Simulation summary

| formula | space group | theory | result |
|---|---|---|---|
| Sc2Pt9Zn | P4/mmm | r²SCAN | unscreened Drude plasma frequency ħω_p 4.64 eV; minimum unscreened ħω_p over polarizations 3.89 eV; energy of the lowest plasmon mode 20.94 eV; solar absorptance of an opaque sample 39 %; visible light transmission (VLT) through a 10 nm film 12 %; width of the hyperbolic region 0.00 eV |
| Zr4RhIr | I422 | r²SCAN | unscreened Drude plasma frequency ħω_p 3.36 eV; minimum unscreened ħω_p over polarizations 3.30 eV; energy of the lowest plasmon mode 15.43 eV; solar absorptance of an opaque sample 40 %; visible light transmission (VLT) through a 10 nm film 19 %; width of the hyperbolic region 0.00 eV |
| La3Ni2Sn7 | Cmmm | r²SCAN | unscreened Drude plasma frequency ħω_p 3.30 eV; minimum unscreened ħω_p over polarizations 2.32 eV; energy of the lowest plasmon mode 13.35 eV; localised surface plasmon Q factor (−ε_1/ε_2) for 633 nm light 0.10; solar absorptance of an opaque sample 40 %; visible light transmission (VLT) through a 10 nm film 23 % |
| Pd3CuTe | P21/m | r²SCAN | unscreened Drude plasma frequency ħω_p 4.16 eV; minimum unscreened ħω_p over polarizations 3.23 eV; energy of the lowest plasmon mode 13.46 eV; localised surface plasmon Q factor (−ε_1/ε_2) for 633 nm light 0.28; solar absorptance of an opaque sample 40 %; visible light transmission (VLT) through a 10 nm film 28 % |
| Nb3VC2P2 | P3m1 | r²SCAN | unscreened Drude plasma frequency ħω_p 4.47 eV; energy of the lowest plasmon mode 22.04 eV; solar absorptance of an opaque sample 43 %; visible light transmission (VLT) through a 10 nm film 24 %; width of the hyperbolic region 0.00 eV; average imaginary part of the interband relative permittivity (800–2500 nm) 37 |
| Ta3Mo2Ir | Cmmm | r²SCAN | unscreened Drude plasma frequency ħω_p 4.55 eV; minimum unscreened ħω_p over polarizations 4.27 eV; energy of the lowest plasmon mode 16.15 eV; solar absorptance of an opaque sample 38 %; visible light transmission (VLT) through a 10 nm film 11 %; width of the hyperbolic region 0.00 eV |
| YIrZn | Pnma | r²SCAN | unscreened Drude plasma frequency ħω_p 3.91 eV; minimum unscreened ħω_p over polarizations 3.33 eV; energy of the lowest plasmon mode 14.76 eV; solar absorptance of an opaque sample 41 %; visible light transmission (VLT) through a 10 nm film 18 %; width of the hyperbolic region 0.00 eV |
| CaPd2As2 | P4/nmm | r²SCAN | unscreened Drude plasma frequency ħω_p 4.14 eV; minimum unscreened ħω_p over polarizations 3.41 eV; energy of the lowest plasmon mode 14.77 eV; localised surface plasmon Q factor (−ε_1/ε_2) for 633 nm light 0.94; solar absorptance of an opaque sample 38 %; visible light transmission (VLT) through a 10 nm film 50 % |
| ordered LaGa2.5Al1.5 | Ibam | r²SCAN | unscreened Drude plasma frequency ħω_p 3.78 eV; minimum unscreened ħω_p over polarizations 2.92 eV; energy of the lowest plasmon mode 13.44 eV; localised surface plasmon Q factor (−ε_1/ε_2) for 633 nm light 0.21; solar absorptance of an opaque sample 34 %; visible light transmission (VLT) through a 10 nm film 16 % |
| Sr2AuIn8 | P4/mmm | r²SCAN | unscreened Drude plasma frequency ħω_p 5.23 eV; minimum unscreened ħω_p over polarizations 4.26 eV; energy of the lowest plasmon mode 11.36 eV; localised surface plasmon Q factor (−ε_1/ε_2) for 633 nm light 1.1; solar absorptance of an opaque sample 23 %; visible light transmission (VLT) through a 10 nm film 21 % |
| YPdCuSn2 | I-4m2 | r²SCAN | unscreened Drude plasma frequency ħω_p 5.38 eV; minimum unscreened ħω_p over polarizations 4.79 eV; energy of the lowest plasmon mode 13.00 eV; localised surface plasmon Q factor (−ε_1/ε_2) for 633 nm light 0.16; solar absorptance of an opaque sample 44 %; visible light transmission (VLT) through a 10 nm film 35 % |
| quadruple perovskite GdCu3Mn4O12 | - | r²SCAN+U | unscreened Drude plasma frequency ħω_p 2.07 eV; energy of the lowest plasmon mode 9.33 eV; solar absorptance of an opaque sample 75 %; visible light transmission (VLT) through a 10 nm film 69 %; average imaginary part of the interband relative permittivity (800–2500 nm) 1.9 |